Calculated properties

BaCe2MnS5 in I4/mcm | r²SCAN | distance to the convex hull: 0.0 meV atom⁻¹ | cohesive energy (E_coh): 5.27 eV per atom | crystal density: 4.85 g/cc
TlAcTa2O7 in P4/mmm | r²SCAN | distance to the convex hull: 41 meV atom⁻¹ | cohesive energy (E_coh): 6.78 eV per atom | crystal density: 8.80 g/cc | energy of formation including the spin-orbit interaction: -2.989 eV per atom
CsLiTlCl3 in P21/m | r2SCAN+rVV10 | distance to the convex hull: 53 meV atom⁻¹ | cohesive energy (E_coh): 3.29 eV per atom | crystal density: 3.70 g/cc | energy of formation including the spin-orbit interaction: -1.813 eV per atom
LiTlSe2 in I-42d | r2SCAN+rVV10 | distance to the convex hull: 0.0 meV atom⁻¹ | cohesive energy (E_coh): 3.06 eV per atom | crystal density: 5.73 g/cc | energy of formation including the spin-orbit interaction: -0.715 eV per atom
NaLiReF6 in P-31c | r²SCAN | distance to the convex hull: 11 meV atom⁻¹ | cohesive energy (E_coh): 4.44 eV per atom | crystal density: 4.78 g/cc | energy of formation including the spin-orbit interaction: -2.714 eV per atom
Cu3Co(OH)6Cl2 in C2/m | r2SCAN+U | distance to the convex hull: 0.0 meV atom⁻¹ | crystal density: 3.70 g/cc
CuPS3 in P42/mnm | r²SCAN | distance to the convex hull: 0.0 meV atom⁻¹ | cohesive energy (E_coh): 3.54 eV per atom | crystal density: 3.01 g/cc
Ra2Rh3O8 in P-1 | r²SCAN | distance to the convex hull: 71 meV atom⁻¹ | cohesive energy (E_coh): 4.78 eV per atom | crystal density: 7.41 g/cc | energy of formation including the spin-orbit interaction: -1.554 eV per atom
RbP4N7 in Pnma | r²SCAN | distance to the convex hull: 0.0 meV atom⁻¹ | cohesive energy (E_coh): 4.63 eV per atom | crystal density: 3.56 g/cc
Sr2MgSb2 in Cmc21 | r2SCAN+rVV10 | distance to the convex hull: 0.0 meV atom⁻¹ | cohesive energy (E_coh): 3.38 eV per atom | crystal density: 4.36 g/cc | energy of formation including the spin-orbit interaction: -1.123 eV per atom
Fr4CdAs2 in R-3m | r2SCAN+rVV10 | distance to the convex hull: 0.0 meV atom⁻¹ | crystal density: 5.62 g/cc | energy of formation including the spin-orbit interaction: -0.504 eV per atom
H2BOF3·H2O in P21/c | r2SCAN+rVV10 | distance to the convex hull: 0.0 meV atom⁻¹ | cohesive energy (E_coh): 4.33 eV per atom | crystal density: 2.11 g/cc